First-principles data

r²SCAN+rVV10 shifted to the HSE06 gap predicts that C₈H₁₄Cl₄CuN₄S₂ (space group P-1, triclinic) has a computed onset–gap separation (E_onset − E_gap) of 0.10 eV, a direct absorption onset at α = 10 μm⁻¹ of 5.02 eV, a direct contribution to the absorption coefficient at 589 nm of 1.5 per μm and a limiting efficiency of a 0.5-micrometre-thick solar cell based on the direct absorption spectrum of 14.8 %.